## Cd2Sn2AsSb3 (space group C2)
vdW-DF2 results
unit-cell volume: 604.4 Å³
number of atoms in the cell: 16
volume per atom: 37.78 Å³

## Tl$_2$HgSe$_2$ (space group C2/m, no. 12)
r2SCAN+rVV10 results
cell volume: 310.3 Å³
number of atoms in the cell: 10

## Mg3Te2S (space group Cc)
r²SCAN results
volume of the unit cell (Z = 4): 710.0 Å³

## HfTiO$_4$ (space group P2/c, no. 13)
r²SCAN results
cell volume (12 atoms): 151.7 Å³

## Hg$_3$Zn$_2$Te$_5$ (space group Imm2, no. 44)
r²SCAN results
conventional cell volume: 650.2 Å³
number of formula units Z: 2

## YZn (space group Fm$\bar{3}$m, no. 225)
GGA-PBEsol results
cell volume: 198.0 Å³
number of formula units Z: 4

## Ba2ZrTiO6 (space group Fm-3m)
DFT-LDA results
unit cell volume: 529.6 Å³
number of formula units Z: 4

## YGeSi (space group Cmcm, no. 63)
HSE results
conventional cell volume (12 atoms): 248.0 Å³

## Li$_2$HfI$_6$ (space group R3, no. 146)
r2SCAN+rVV10 results
unit-cell volume (hexagonal axes, 27 atoms): 916.1 Å³

## Ca$_2$Ru (space group Fm$\bar{3}$m, no. 225)
HSE results
cell volume V (Z = 4): 322.5 Å³

## WAs2O7 (space group P21/c)
DFT-LDA results
unit cell volume: 543.6 Å³
number of formula units Z: 4

## Ba$_4$SnPbO$_8$ (space group P2/m, no. 10)
MACE-MPA-0 (machine-learned potential) results
unit cell volume: 254.1 Å³
number of atoms in the cell: 14
volume per atom: 18.15 Å³